Crystal & Symmetry & Functional & Lowering of the HSE06 energy gap when all spins are set parallel [eV] & E$_{g}$ (HSE06, FM) [eV] \\
\hline
hexagonal Cs$_{2}$MgMnF$_{6}$ & P6$_{3}$mc & hybrid DFT (HSE06) & 0.21 & 5.94 \\
Rb2CrF5 & P4/mmm & hybrid DFT (HSE06) & 0.61 & 4.50 \\
hexagonal FeF$_{3}$ & P6$_{3}$/mcm & hybrid DFT (HSE06) & 0.03 & 4.54 \\
cubic Cs$_{2}$KCrF$_{6}$ & Fm$\bar{3}$m & hybrid DFT (HSE06) & 0.04 & 5.95 \\